Calculated properties

## AlB7P8 in P-6m2, hexagonal
PBE+D3(BJ) results
cell volume: 257.1 Å³
number of atoms in the cell: 16

## KLiTe in P-6m2, hexagonal
r2SCAN results
cell volume (Z = 1): 95.85 Å³
volume per atom: 31.95 Å³

## TlScCdF6 in P312, trigonal
PBEsol results
cell volume: 164.7 Å³
number of formula units Z: 1
volume per atom: 18.30 Å³

## CaMnSnO4 in Imma
r2SCAN+U results
cell volume (Z = 4): 383.3 Å³
volume per atom: 13.69 Å³

## CuSnO2 in P4mm
rev-vdW-DF2 results
cell volume (Z = 1): 64.02 Å³

## Li4LaGe2 in R-3m, rhombohedral
r2SCAN results
cell volume (hexagonal axes, 21 atoms): 412.2 Å³

## V3CrNi8 in Fmmm, orthorhombic
PBEsol results
cell volume (Z = 4): 521.3 Å³

## Fe2OCl4 in Cmc2_1, orthorhombic
r2SCAN+U+rVV10 results
cell volume: 588.0 Å³
number of formula units Z: 4

## LaLuTi2O6 in I-42m, tetragonal
PBEsol results
cell volume (Z = 2): 228.9 Å³

## In2O3 in C2/m, monoclinic
r2SCAN results
cell volume (30 atoms): 369.5 Å³

## LiCoMn2O6 in C2/m
PBE+U results
cell volume: 207.8 Å³
number of formula units Z: 2
volume per atom: 10.39 Å³

## Ca2SiO4 in Pbam
r2SCAN results
cell volume: 154.6 Å³
number of atoms in the cell: 14

## TmCuZnS3 in R3m, rhombohedral
r2SCAN+rVV10 results
cell volume (hexagonal axes): 348.8 Å³
number of formula units Z: 3

## AgV2S4 in C2/m, monoclinic
r2SCAN results
cell volume: 280.6 Å³
number of atoms in the cell: 14
volume per atom: 20.04 Å³

## Sc2YN3 in I4/mmm, tetragonal
LDA results
cell volume (Z = 2): 144.4 Å³

## Y3AlN in Pm-3m, cubic
HSE06 results
cell volume: 107.8 Å³
number of formula units Z: 1

## MnUO4 in Cmmm, orthorhombic
r2SCAN+U results
cell volume: 157.3 Å³
number of atoms in the cell: 12
volume per atom: 13.11 Å³

## sanmartinite (ZnWO4)
SevenNet-0 (machine-learned potential) results
cell volume (Z = 2): 138.6 Å³

## ordered Zn0.625Hg0.375S in P3m1, trigonal
r2SCAN results
cell volume: 349.1 Å³
number of atoms in the cell: 16
volume per atom: 21.82 Å³

## Y2Te3 in P4_2/nmc, tetragonal
r2SCAN results
cell volume: 317.2 Å³
number of formula units Z: 2

## Pt3PdSiGe3 in Pm, monoclinic
r2SCAN results
cell volume: 128.3 Å³
number of formula units Z: 1

## GdCo3Ga2 in P6/mmm, hexagonal
r2SCAN results
cell volume (18 atoms): 269.1 Å³

## Sr3CaGe2 in Ibam, orthorhombic
r2SCAN results
cell volume: 820.6 Å³
number of formula units Z: 4

## BaAsBS4 in C2/m, monoclinic
PBEsol results
cell volume (28 atoms): 683.5 Å³